DFT results

## GdSH [P-6m2]
r2SCAN results
wavenumber of the lowest-lying optical phonon at the Brillouin zone centre (negative if imaginary): 226.7 cm^-1

## Hf2ZrGa3Al6 [Fmmm], at p = 4 GPa
PBEsol results
wavenumber of the lowest-lying optical phonon at the Brillouin zone centre (negative if imaginary): 79.25 cm^-1